First-principles data

- niccolite (NiAs): DFT-PBEsol conventional cell volume 55.54 Å³, number of atoms in the cell 4
- ThNa2Br2I4 [#12]: DFT-r2SCAN conventional cell volume 800.9 Å³, number of formula units Z 2
- Zr2HfO6 [#71]: DFT-PBE conventional cell volume 200.1 Å³, number of formula units Z 2
- Li3SiBO5 [#33]: DFT-r2SCAN conventional cell volume 341.6 Å³, number of atoms in the cell 40, volume per atom 8.540 Å³
- Pt3Ru [#221]: DFT-HSE06 conventional cell volume (Z = 1) 58.61 Å³
- rhombohedral AgBiSe2 [R-3m]: r2SCAN+rVV10 conventional cell volume (hexagonal axes) 292.7 Å³, number of atoms in the cell 12, volume per atom 24.39 Å³
- NbP [#194]: DFT-PBEsol conventional cell volume 75.45 Å³, number of atoms in the cell 4
- Cu [Fm-3m]: EAM (force field) conventional cell volume 47.24 Å³, number of atoms in the cell 4